DFT results

We ran DFT (r2SCAN) on LuCu$_{4}$In (No. 186) and found that its density is 10.05 g/cm³, its energy above the convex hull of competing phases is 21 meV atom⁻¹, its atomization energy per atom is 4.01 eV atom⁻¹ and its density of states at the Fermi energy is 0.12 per eV per atom.
When the 193Ir Mössbauer spectrum of Ho4Ir7Ge6 (Im-3m) is calculated with DFT (r2SCAN), the ⟨δ⟩ relative to Ir metal is -0.19 mm/s.
When Ba$_{5}$Zn$_{2}$(BO$_{3}$)$_{4}$F$_{2}$ (No. 15) is calculated with r²SCAN shifted to the HSE06 gap, the refractive index n (λ → ∞) is 1.71, the ε$_{∞}$ is 2.93, the index of refraction at 589 nm is 1.73, the double refraction at long wavelengths is 0.020, the 589 nm birefringence is 0.022 and the ν$_{d}$ is 59.
When Cd$_{4}$SeS$_{3}$ (No. 121) is calculated with hybrid DFT (HSE06), the computed lowest direct bandgap is 1.91 eV, the computed band-gap energy (incl. SOC) is 1.86 eV, the density is 4.93 g/cm³ and the energy above the convex hull of competing phases is 6 meV atom⁻¹.